First-principles data

Task: estimate the DFT-r2SCAN result for Ti2Zn5Sn (space group Pbam).
Answer: volume 16 Å³ per atom

Q: What does r²SCAN+rVV10 give for CuSe2(101) on top of LaSF(001) (remark: this method failed a lab check: work of separation)?
A: The work of separation is 0.381 J/m².

Q: What does DFT-r2SCAN give for AlB (space group R-3m) (on the lattice of MgB)?
A: The density of states within about 0.2 eV of the Fermi level is 0.208 states/eV per atom and the mean Fermi velocity is 13.18 10⁵ m/s.

Q: What does r²SCAN+rVV10 give for C10H10ClN3O2S (space group P-1)?
A: The mean electron mass is 6.90 electron masses.

Q: What does PBEsol+D3(BJ) give for Hg4MgSTe4 (space group Imm2)?
A: The theoretical band gap is 0.0 eV.

Q: What does DFT-r2SCAN give for AlN(0001) with a TiRh3 overlayer?
A: The interface energy is 2.05 J/m².

Q: What does r²SCAN+rVV10 with HSE06 band edges give for Ga_i in GaS3Y (space group Ama2) (remark: further charges may be stable)?
A: The zero phonon line (electron capture at charge +3) is 1.95 eV, the relaxation energy (electron capture at charge +3) is 0.85 eV, the mean phonon energy (electron capture at charge +3) is 24 meV, the lower bound on the Huang Rhys factor (electron capture at charge +3) is 36.2, the classical barrier to nonradiative capture (electron capture at charge +3) is 0.35 eV and the emission peak if radiative (electron capture at charge +3) is 1.10 eV.

Task: estimate the DFT-r2SCAN result for Al2CaCu2 (space group P4/nmm).
Answer: absorption of a small sphere in water (400 to 700 nm) 29 μm²/μm³ and absorption of a small sphere in water (700 to 1350 nm) 3.7 μm²/μm³

Q: What does DFT-HSE06 give for BiCaO3 (space group R3)?
A: The theoretical least direct gap is 2.28 eV, the theoretical band gap with spin-orbit coupling is 1.67 eV and the theoretical least direct gap with spin-orbit coupling is 2.23 eV.

Q: What does r²SCAN+rVV10 give for Ba2GeTe3 (space group C2/c)?
A: The energy above hull is 134 meV/atom, the cohesive energy is 3.99 eV/atom, the density is 5.22 g/cm³ and the formation energy with spin-orbit coupling is -1.313 eV/atom.

Task: estimate the r²SCAN+U result for MgNiTi3O8 (space group R-3m).
Answer: energy of formation -2.8 eV per atom

Q: What does DFT-r2SCAN give for AgAu6Pt (space group P4/mmm)?
A: The reflectance (450 nm) is 54 %, the reflectance (550 nm) is 59 %, the reflectance (633 nm) is 65 % and the reflectance (650 nm) is 67 %.

Q: What does r²SCAN+rVV10 give for W(110) on top of B-terminated ZrB2(0001) (aluminium diboride structure)?
A: The work of separation is 6.12 J/m², the work of adhesion (at most twice the metal's surface energy) is 6.12 J/m², the contact angle is 56 degrees and the spacing is 1.84 Å.

Task: estimate the DFT-r2SCAN result for BaLaAl4 (space group F-43m).
Answer: unscreened plasma energy of free electrons 4.26 eV, lowest plasmon 11.95 eV, plasmonic quality −ε1/ε2 at 633 nm 0.26, sunlight absorbed by an opaque piece 36 %, daylight through a 10 nm film 21 % and mean interband ε2 from 800 to 2500 nm 51

Task: estimate the r²SCAN+U result for AsBMo7O48Si15 (space group P1).
Answer: energy above competing phases 96 meV/atom

Q: What does r²SCAN+rVV10 and r²SCAN give for Zn(HSeO3)2·2H2O (space group P2_1/c)?
A: The electron Frohlich coupling is 4.46, the electron polaron binding is 302 meV and the mean longitudinal polar phonon is 64 meV.

Q: What does DFT-r2SCAN give for NdBO3 (space group P-1) (at 600 K)?
A: The median free path (heat carriers) is 5.3 nm, the median speed (heat carriers) is 2.8 km/s and the median lifetime (heat carriers) is 1.6 ps.

Task: estimate the DFT-r2SCAN result for C2PSc6Se3 (space group C2/m).
Answer: field gradient Vzz (C) -0.39 ×10²¹ V/m², field gradient's asymmetry (C) 0.10, field gradient Vzz (P) -0.41 ×10²¹ V/m² and field gradient's asymmetry (P) 0.54

Q: What does r²SCAN+rVV10 give for TiN(001) on Hf-ended HfB2(0001) (aluminium diboride structure)?
A: The work of separation is 2.89 J/m², the work of adhesion (at most twice the metal's surface energy) is 2.89 J/m², the contact angle is 52 degrees and the spacing is 2.24 Å.

Task: estimate the DFT-r2SCAN result for In2NbTi3 (space group P-3m1).
Answer: states at the Fermi level 0.70 per eV per atom

Q: What does DFT-HSE06 give for HINa2 (space group P4/nmm)?
A: The theoretical least direct gap is 5.05 eV, the theoretical band gap with spin-orbit coupling is 4.88 eV and the theoretical least direct gap with spin-orbit coupling is 4.89 eV.

Task: estimate the HSE12 result for Cd5Hg3S8 (space group P3m1).
Answer: theoretical widest gap near the Fermi level 1.554 eV and theoretical gap between filled and empty levels 1.554 eV

Q: What does r²SCAN+rVV10 give for BiLa3Te2 (space group Immm)?
A: The resistivity times mean free path along worst axis is 20.3 ×10⁻¹⁶ Ω m².

Task: estimate the r²SCAN+SOC result for electron carriers in tetragonal AgTe2Tm (remark: The undoped crystal's own electrons and holes change the coefficient by 10 μV/K or more up to 10¹⁸ per cm³ at 900 K, and the second set's often at heavier doping and lower temperature too. Those values hang on the gap, and on giving electrons and holes the same relaxation time. r2SCAN usually makes a gap too narrow. In the DFT code and without spin-orbit coupling, HSE06 gives these bands a gap of 1.40 eV).
Answer: Seebeck coefficient at 300 K (doping 1e+18 per cm³) -493 μV/K, Seebeck coefficient at 300 K (doping 1e+19 per cm³) -301 μV/K, Seebeck coefficient at 300 K (doping 1e+20 per cm³) -139 μV/K and Seebeck coefficient at 300 K (doping 1e+21 per cm³) -45 μV/K